First-principles data

UNi4Al [#216] by DFT-r2SCAN => energy above hull 57 meV/atom, cohesive energy 4.95 eV/atom, states at Fermi level 0.53 per eV per atom, unenhanced Sommerfeld coefficient 7.50 mJ/(mol K²), density 10.34 g/cm³, formation energy with spin-orbit coupling -0.365 eV/atom